Simulation summary

Within GFN1-xTB (tight binding), brookite TiO2 (Pbca) is found to have a unit cell volume (Z = 8) of 230.4 Å³.
Nb₄Si₄BiSb₃ (I4mm) was studied in PET-OMat-S (machine-learned potential), where its volume of the conventional unit cell equals 453.8 Å³ and its number of formula units Z equals 2.
AlSb (Pa-3) was studied in DFT (r2SCAN), where its volume of the unit cell (16 atoms) equals 431.9 Å³ and its volume per atom equals 26.99 Å³.
Within DFT-PBEsol, Nb5Al2C3 (R-3m) is found to have a unit cell volume (hexagonal axes, Z = 3) of 409.1 Å³.
AlAsO₄ (aluminum orthoarsenate) (Cmmm) was studied in PET-OMAD-S (machine-learned potential), where its unit cell volume equals 110.4 Å³ and its number of formula units Z equals 2.
Within DFT (r2SCAN), the scandium zirconium rhenium telluride Sc₃Zr₃ReTe₂ (P-62m) is found to have a cell volume of 200.7 Å³, a number of formula units Z of 1 and a volume per atom of 22.30 Å³.
Within PET-MAD-S 1.6 (machine-learned potential), the zinc cadmium aluminum telluride ZnCd₂Al₂Te₆ (P1) is found to have a unit-cell volume of 362.1 Å³, a number of atoms in the cell of 11 and a volume per atom of 32.91 Å³.
Within SevenNet-l3i5 (machine-learned potential), Sr₄As₂ClBr (P2/m) is found to have a unit cell volume of 262.3 Å³ and a number of formula units Z of 1.